Simulation summary

r²SCAN+rVV10 gives a film of orthorhombic InSbS3 (001) on tetragonal InGaSb2 (100) [zincblende (110)] a work of separation of 0.213 J m-2, a shortest film–substrate distance of 2.94 Å and a dipole-induced potential shift at the interface of 0.278 eV.
r²SCAN+U+rVV10 shifted to the HSE06 gap gives AgNiCl4 (P2/m) a refractive index n (λ → ∞) of 2.67, a high-frequency dielectric constant of 7.11, an index of refraction at 589 nm of 1.73, a long-wavelength Δn of 0.792, a double refraction for 589 nm light of 0.967 and a direct absorption onset at α = 1 μm⁻¹ of 1.16 eV.
DFT (r2SCAN) gives the Sr-Cu-Ga-Al compound SrCu2GaAl2 (Cmcm) a Fermi-level density of states of 0.17 per eV per atom.
DFT (r2SCAN) predicts that the Y-Co-Zn compound Y2Co2Zn (C2/c) has an yttrium 4d occupation number per atom of 2.3, a band center ε_4d − E_F of occupied Y states of -1.91 eV, a cobalt 3d occupation number per atom of 8.0, a band center ε_3d − E_F of occupied Co states of -1.72 eV, a zinc 3d occupation number per atom of 9.9 and a band center ε_3d − E_F of occupied Zn states of -7.10 eV.
DFT (r2SCAN) predicts that the (102) facet of silver copper aluminum sulfide AgCuAl2S4 (I-42m) (terminated by S over AgCuAl2S2, from the bulk band edges) has an E_vac − E_VBM of 5.62 eV.
r²SCAN+U shifted to the HSE06 gap predicts that the zinc chromium fluoride ZnCrF5 (P2_1/c) has a direct absorption onset at α = 1 μm⁻¹ of 5.18 eV, a calculated E_onset − E_g of 0.26 eV, a direct absorption onset at α = 10 μm⁻¹ of 7.49 eV, a direct-transition absorption coefficient α(589 nm) of 0.00 per μm and a photovoltaic efficiency limit of a 0.5 μm film from direct optical transitions of 0.0 %.
r²SCAN+U predicts that the lithium cobalt oxide Li6CoO4 (P4_2/nmc) has an elastic stiffness C11 of 177 GPa, an elastic stiffness C12 of 61.8 GPa, an elastic stiffness C13 of 47.8 GPa, an elastic stiffness C33 of 180 GPa, an elastic stiffness C44 of 61.3 GPa and an elastic stiffness C66 of 60.3 GPa.
r²SCAN+rVV10 predicts that CaIn4SnS8 (R3m) has an E_form of -0.88 eV per atom.
DFT (r2SCAN) predicts that Ag2GeS3 (Cc) has a shear modulus of 13.9 GPa, a modulus of elasticity in tension of 38.4 GPa, a Poisson's ratio σ of 0.38, a mass density of 4.79 g/cc, a bulk modulus B of 54.5 GPa and a universal anisotropic index of 1.5. Experimentally, Ag2GeS3 (orthorhombic, Cmc21) has a density of 4.828 g/cm³ (calculated from lattice parameters, X-ray).
DFT (r2SCAN) predicts that VPd6Al (P4/mmm) has a volume of 14.5 Å^3/atom.
DD-r²SCANH gives C6H4ClNO (P2_1) (biaxial ε_∥ = +1%, (100) plane) a calculated band-gap energy of 3.49 eV.
DFT (PBEsol) gives the Ni-Ag-Bi compound NiAgBi2 (P-3m1) a C13 of 63.17 GPa, a C33 of 114.6 GPa, a C44 of 36.46 GPa, a Poisson's ratio (Voigt–Reuss–Hill average) of 0.350, a polycrystalline longitudinal sound velocity of 3.302 km s⁻¹ and a polycrystalline transverse sound velocity of 1.587 km s⁻¹.
r²SCAN+U+rVV10 gives the potassium manganese neptunium chloride KMnNpCl6 (P-31c) a density of states effective mass for electrons of 20 mₑ, a 300 K effective density of conduction-band states N_C of 2.2e+21 per cm³, a splitting between the lowest CB and the next like-spin CB of 0.06 eV, an effective hole mass for density of states calculations of 18 mₑ, a N_v at 300 K of 2e+21 per cm³ and a ΔE to next VB (same spin) of 0.12 eV.
DFT (r2SCAN) predicts that Ca3ReO6 (P21/c) has a Néel point of 38 K, a magnetic transition temperature from mean-field theory (MFT) of 60 K, a paramagnetic Curie temperature θ_p of 55 K, an energy span of the magnon dispersion of 49 meV, a largest spin-wave velocity of 4.9 km s⁻¹ and a slowest magnon speed of 0.94 km s⁻¹.
DFT (r2SCAN) gives BaGa12O19 (P63mc) a compression modulus of 187 GPa.
r²SCAN+rVV10 gives the zinc indium selenide Zn3In2Se6 (R3) a Zn phonon band center of 142 cm⁻¹, an In phonon band center of 127 cm⁻¹ and a Se phonon band center of 152 cm⁻¹.
HSE06 with r²SCAN's spin-orbit shift predicts that a vertical WSSe/MgPSe3 heterostructure of monolayers has a calculated energy gap of MgPSe3 of 3.04 eV and a calculated energy gap of WSSe of 1.90 eV.
DFT (PBEsol) predicts that Cd3HgSTe3 (Pm) (at 6 GPa) has a volume of 28.5 Å^3/atom.
an optimally tuned hybrid predicts that the vanadium oxide V2O5 (P4) has a calculated band-gap energy of 2.74 eV. When V2O5 (Pmmn) is measured, the band gap is 2.17 eV (n-type, bulk oxide).
r²SCAN+D3(BJ) gives SiSSe (Ima2) (+1% biaxial strain in the (010) plane) a min. optical phonon freq. at Γ (imag. as negative) of 62.54 cm⁻¹.
r²SCAN+rVV10 gives glassy Ge24S50Sb8Te18 (remark: a learned potential made the glass) a harmonic phonon specific heat at 100 K of 0.223 J/(g K), a harmonic phonon specific heat at 150 K of 0.278 J/(g K), a harmonic phonon specific heat at 200 K of 0.311 J/(g K), a harmonic phonon specific heat at 250 K of 0.331 J/(g K), a harmonic phonon specific heat at 300 K of 0.343 J/(g K) and a harmonic phonon specific heat at 400 K of 0.357 J/(g K).
DFT (r2SCAN) predicts that MnPd6Cu (Fm-3m) has an Im ε_inter at ħω = 0.5 eV of 60, an Im ε_inter at ħω = 0.75 eV of 41, an Im ε_inter at ħω = 1 eV of 33, an Im ε_inter at ħω = 1.25 eV of 28, an Im ε_inter at ħω = 1.5 eV of 25 and an Im ε_inter at ħω = 2 eV of 19.
DFT (r2SCAN) predicts that Ag3Zn2Al (P4/mmm) has a shear modulus of 29.8 GPa, a modulus of elasticity in tension of 82.0 GPa, a Poisson's ratio σ of 0.38, a mass density of 8.51 g/cc, a bulk modulus B of 110 GPa and a universal anisotropic index of 8.9.
DFT (r2SCAN) predicts that Na3(CO3)Cl (R-3c) has an E_form of -1.92 eV per atom.
hybrid DFT (HSE06) gives Tl2SrPu3O12 (C2/m) a calculated E_g^dir of 2.55 eV.
hybrid DFT (HSE06) gives Am2O2At (C2/m) a calculated E_g^dir of 0.46 eV.
r²SCAN+SOC predicts that CaGaN (P4/nmm) (remark: The undoped crystal's own electrons and holes change the coefficient by 10 μV/K or more up to 10²¹ per cm³ at 300 K, up to 10²¹ at 600 K and up to 10²¹ at 900 K, and the second set's often at heavier doping and lower temperature too. Those values, of which some even have their sign reversed, hang on the overlap, and on giving electrons and holes the same relaxation time. r2SCAN can close a real gap. HSE06 gives these bands no gap) has a Seebeck coefficient S (undoped, DOS scattering, 300 K) of -7 μV K⁻¹, a Seebeck coefficient S (undoped, DOS scattering, 600 K) of -13 μV K⁻¹ and a Seebeck coefficient S (undoped, DOS scattering, 900 K) of -17 μV K⁻¹.
DFT (r2SCAN) predicts that the Ni-Pd-Au compound Ni2Pd5Au2 (P-1) has an E_form of -0.01 eV per atom.
BLYP predicts that a (0001) slab of chromium nitride Cr3N2 (about 7 Å thick, with phosphorus in place of the outermost nitrogen) has a density of electronic states g(E) within roughly 0.2 eV on either side of the Fermi level of 1.087 states/eV per atom.
r²SCAN+rVV10 predicts that the nickel telluride Ni2Te3 (R-3m) has a real part of the dielectric function at 633 nm of -10 and an imaginary permittivity ε″ at 633 nm of 17.
derived from the RPA on the spins' coupling (on r²SCAN+U's orbitals) gives the chromium oxide Cr2O3 (P6_322) a RPA stabilisation of the most favourable antiparallel state with respect to the ferromagnet of 97 meV per magnetic atom.
r²SCAN+rVV10 shifted to the HSE06 gap gives K2ScHCl6 (C2/m) a refractive index n (λ → ∞) of 1.71, a high-frequency dielectric constant of 2.92, an index of refraction at 589 nm of 1.74, a long-wavelength Δn of 0.129, a double refraction for 589 nm light of 0.141 and an Abbe coefficient of 36.